crystal & symmetry & functional & result \\
\hline
PbSn4SeTe4 & I4mm & r²SCAN & lowest q = 0 optical phonon frequency ν_opt (minus sign if imaginary) -78.61 cm^-1 \\
CaCu6O8 & Fm-3m, No. 225 & r²SCAN & calculated band-gap energy 0.00 eV \\